Calculations on Cs₃CuF₆ (space group P-1) (2 GPa) with HISS yield a magnetic moment of 0.2 μB/atom. Calculations on Sr₂ZnRuO₆ (space group P2₁/c) with DFT-r2SCAN yield a magnetic moment of 0.2 μB/atom. With SOGGA, we obtain for Sc₃TiAu₄ (space group P4/mmm) a magnetic moment of 0.1 μB/atom. Calculations on Y₅ScIn₄ (space group P4/mmm) with DFT-r2SCAN yield a magnetic moment of 0.0 μB/atom.